Nb2IrB2 in Cmmm, No. 65, spin-unpolarized / GGA-PBE / mean atomic volume: 12.1 Å³ per atom